First-principles data

DFT-PBEsol predicts that Mn7Pd (Im-3m) has a lowest optical phonon at the zone centre (negative if imaginary) of -55.93 cm⁻¹.
vdW-DF2 gives CsRbLi4BiSb (Pmm2, orthorhombic) (P = 8 GPa) a lowest optical phonon at the zone centre (negative if imaginary) of 52.30 cm⁻¹.
AM05 gives AuFeI4 (I-4) (remark: not the ground state) a lowest optical phonon at the zone centre (negative if imaginary) of 24.13 cm⁻¹.
DFT-PBEsol predicts that NaInTe2 (C2) has a lowest optical phonon at the zone centre (negative if imaginary) of 43.58 cm⁻¹.
DFT-PBEsol predicts that CaLaYCu6 (P6/mmm, hexagonal) has a lowest optical phonon at the zone centre (negative if imaginary) of 35.98 cm⁻¹.
BEEF-vdW gives AgZr2Al (P4/mmm, tetragonal) a lowest optical phonon at the zone centre (negative if imaginary) of 106.5 cm⁻¹.
DFT-PBEsol gives Mo2NiSi2 (P4/mbm, tetragonal) a lowest optical phonon at the zone centre (negative if imaginary) of 133.5 cm⁻¹.
DFT-r2SCAN predicts that KTlO2 (P6_3/mmc, hexagonal) has a lowest optical phonon at the zone centre (negative if imaginary) of 40.16 cm⁻¹, a mean electronic relative permittivity of 4.527 and a long-wavelength refractive index (mean over directions) of 2.128.
DFT-PBEsol predicts that CsNa2Bi (Pmmn, orthorhombic) (P = 6 GPa) (remark: doubtful: the result may have an error that comes from the set-up or the analysis) has a lowest optical phonon at the zone centre (negative if imaginary) of 51.53 cm⁻¹.
DFT-r2SCAN predicts that CaAuLi (Imm2, orthorhombic) (P = 1.5 GPa) has a lowest optical phonon at the zone centre (negative if imaginary) of 54.56 cm⁻¹.
MACE-MPA-0 (machine-learned potential) predicts that NbRuIrCo (Pmmm, orthorhombic) (ε_biax = +0.8% in the (001) plane) has a lowest optical phonon at the zone centre (negative if imaginary) of 103.9 cm⁻¹.
SevenNet-0 (machine-learned potential) predicts that infinite-layer LaNiO2 has a lowest optical phonon at the zone centre (negative if imaginary) of -136.0 cm⁻¹.
DFT-r2SCAN predicts that LiF2 (P-1, triclinic) has a lowest optical phonon at the zone centre (negative if imaginary) of 60.70 cm⁻¹, a mean electronic relative permittivity of 2.200 and a long-wavelength refractive index (mean over directions) of 1.483.
DFT-r2SCAN gives SrH2PbO2BrCl (Cm, monoclinic) a lowest optical phonon at the zone centre (negative if imaginary) of 51.48 cm⁻¹, a mean electronic relative permittivity of 3.530 and a long-wavelength refractive index (mean over directions) of 1.879.
DFT-r2SCAN predicts that FrInTe2 (P6_3/mmc, hexagonal) has a lowest optical phonon at the zone centre (negative if imaginary) of 23.99 cm⁻¹.
DFT-PBEsol predicts that Lu4Al3N7 (R3m) has a lowest optical phonon at the zone centre (negative if imaginary) of 53.27 cm⁻¹.
DFT (LDA) gives NiIr3 (Pm-3m, cubic) a lowest optical phonon at the zone centre (negative if imaginary) of 91.34 cm⁻¹.
r²SCAN+D3(BJ) gives In2TeSe (Cm) (+3% uniaxial strain along [010]) a lowest optical phonon at the zone centre (negative if imaginary) of 57.41 cm⁻¹.
SevenNet-0 (machine-learned potential) gives La2CrMoO8 (C2) (+3% uniaxial strain along [001]) a lowest optical phonon at the zone centre (negative if imaginary) of 57.87 cm⁻¹.
DFT-HSE06 gives InAlO2 (Pna2_1, orthorhombic) a lowest optical phonon at the zone centre (negative if imaginary) of 24.61 cm⁻¹.
BLYP predicts that TiAuIn2 (P4/mmm, tetragonal) has a lowest optical phonon at the zone centre (negative if imaginary) of 35.81 cm⁻¹.
PET-OMat-S (machine-learned potential) gives Y4TiAl5 (P4/mmm, tetragonal) a lowest optical phonon at the zone centre (negative if imaginary) of 67.96 cm⁻¹.
PET-OMat-S (machine-learned potential) gives Nb2Ru2GeSi (Pmc21) a lowest optical phonon at the zone centre (negative if imaginary) of 81.26 cm⁻¹.
DFT-PBEsol predicts that Ga3AlP3Sb (Amm2, orthorhombic) has a lowest optical phonon at the zone centre (negative if imaginary) of 47.45 cm⁻¹.
PET-OMat-S (machine-learned potential) predicts that RbCdCl3 (P6_3/mmc, hexagonal) (ε_biax = -0.75% in the (10-10) plane) has a lowest optical phonon at the zone centre (negative if imaginary) of -28.01 cm⁻¹.
DFT-r2SCAN predicts that Cd3S2Te (Imm2, orthorhombic) has a lowest optical phonon at the zone centre (negative if imaginary) of 41.07 cm⁻¹, a mean lattice thermal conductivity at 300 K of 5.331 W/(m K) and a mean lattice thermal conductivity at 300 K with a single isotope of each element of 5.450 W/(m K).
EAM (force field) predicts that Zr6Ti4AgAu (I4/mmm) has a lowest optical phonon at the zone centre (negative if imaginary) of 62.45 cm⁻¹.
rev-vdW-DF2 gives SbNO (Cc) (+0.5% biaxial strain in the (001) plane) (remark: doubtful: it relaxed to a cell whose proportions differ from the given one's by over 8%) a lowest optical phonon at the zone centre (negative if imaginary) of 154.5 cm⁻¹.
DFT (LDA) gives beta-CsSiH3 a lowest optical phonon at the zone centre (negative if imaginary) of 33.18 cm⁻¹.
DFT-r2SCAN gives La2PtAl3 (R-3m, rhombohedral) (P = 1 GPa) a lowest optical phonon at the zone centre (negative if imaginary) of 84.23 cm⁻¹.
DFT-r2SCAN gives MgCdZn3S5 (R3m, rhombohedral) a lowest optical phonon at the zone centre (negative if imaginary) of 36.06 cm⁻¹, a mean electronic relative permittivity of 5.079, a long-wavelength refractive index (mean over directions) of 2.254 and a birefringence (extraordinary less ordinary index) of 0.002.
PET-OMAD-S (machine-learned potential) gives Cu2ZnGeTe3S (Cm, monoclinic) ([010] axis strained by +3.6%, remaining dimensions unchanged) a lowest optical phonon at the zone centre (negative if imaginary) of 56.95 cm⁻¹.